Within r2SCAN+rVV10, trigonal Mg$_{5}$TeSe$_{4}$ (P3m1, no. 156) is found to have a maximum phonon wavenumber of 337 cm^-1, a highest zone-center longitudinal optical phonon frequency of 337 cm^-1, a ⟨ω$_{ph}$⟩ of 185 cm^-1, a Debye temperature from the mean phonon frequency of 354 K, a maximum phonon gap of 69 cm^-1 and a zero-point energy (ZPE) of 34.3 meV/atom.
Within r2SCAN, monoclinic Sr$_{2}$SeO$_{4}$F$_{2}$ (C2/c, no. 15) is found to have a maximum phonon wavenumber of 919 cm^-1, a highest zone-center longitudinal optical phonon frequency of 919 cm^-1, a ⟨ω$_{ph}$⟩ of 321 cm^-1, a Debye temperature from the mean phonon frequency of 615 K, a maximum phonon gap of 349 cm^-1 and a zero-point energy (ZPE) of 59.6 meV/atom.
Within r2SCAN, hexagonal Sr$_{3}$SbBO$_{3}$ (P6$_{3}$/mmc, no. 194) is found to have a maximum phonon wavenumber of 1285 cm^-1, a highest zone-center longitudinal optical phonon frequency of 1268 cm^-1, a ⟨ω$_{ph}$⟩ of 336 cm^-1, a Debye temperature from the mean phonon frequency of 645 K, a maximum phonon gap of 291 cm^-1 and a zero-point energy (ZPE) of 62.6 meV/atom.
Within r2SCAN, monoclinic SrBa$_{5}$O$_{6}$ (C2/m, no. 12) is found to have a maximum phonon wavenumber of 418 cm^-1, a highest zone-center longitudinal optical phonon frequency of 418 cm^-1, a ⟨ω$_{ph}$⟩ of 168 cm^-1, a Debye temperature from the mean phonon frequency of 323 K, a maximum phonon gap of 0 cm^-1 and a zero-point energy (ZPE) of 31.3 meV/atom.